Computed values

Formula	Symmetry	Method	Result	experimental value
lanthanum gallium germanide LaGaGe	P3m1	DFT-r2SCAN	energy above hull (E$_{hull}$) 0.0 meV atom⁻¹; cohesion energy 4.41 eV/atom; D(E$_F$) 0.17 per eV per atom; unenhanced Sommerfeld coefficient γ 1.17 mJ/(mol K²); D$_{calc}$ 6.56 g cm⁻³	-
intermetallic La$_3$MgCu$_2$	P4/mmm	DFT-r2SCAN	energy above hull (E$_{hull}$) 42 meV atom⁻¹; cohesion energy 3.66 eV/atom; D(E$_F$) 0.89 per eV per atom; unenhanced Sommerfeld coefficient γ 12.54 mJ/(mol K²); D$_{calc}$ 5.90 g cm⁻³	-
beta-BeO	-	harmonic phonons in HSE06 (as a correction to r2SCAN's)	vibrational contribution to the entropy at T = 298 K at the HSE06 level 14.2 J/(mol K); isochoric phonon heat capacity at 298 K (harmonic, HSE06 hybrid functional) 25.4 J/(mol K); upper edge divided by lower edge of the lowest-frequency gap in the HSE06 phonon spectrum (set to 1 without a gap) 1; HSE06 hybrid-functional frequency of the top Gamma-point mode excluding the LO shift 1000 cm^-1; HSE06 most negative phonon frequency (0 if no imaginary modes) 0 cm^-1; lowest zone-center optical phonon frequency (HSE06, imaginary shown as negative) 193 cm^-1	BeO (alpha, P63mc): heat capacity 25.56 J/(mol K) (298.15 K); BeO (bromellite, P63mc): highest zone-centre phonon 1097 cm⁻¹ (Raman); BeO (hexagonal, P63mc): standard entropy 14 J/(mol K)
yttrium palladium copper antimonide Y$_2$Pd$_4$CuSb$_3$	P$\bar{4}$m2	DFT-r2SCAN	energy above hull (E$_{hull}$) 124 meV atom⁻¹; cohesion energy 4.37 eV/atom; D(E$_F$) 0.46 per eV per atom; unenhanced Sommerfeld coefficient γ 10.7 mJ/(mol K²); D$_{calc}$ 8.36 g cm⁻³; formation enthalpy with spin-orbit coupling -0.751 eV/atom	-